Mn4Ru2TlTe2 in P4/nmm; r²SCAN; magnetic moment: 0.00 μB per formula unit